According to r2SCAN meta-GGA, orthorhombic LaNi5Al7 in Imm2 has a La 5d PDOS at E_F (states/eV/La atom) of 0.53, a La 4f PDOS at E_F (states/eV/La atom) of 0.042, a Ni 3d PDOS at E_F (states/eV/Ni atom) of 0.41 and an Al 3p PDOS at E_F (states/eV/Al atom) of 0.22.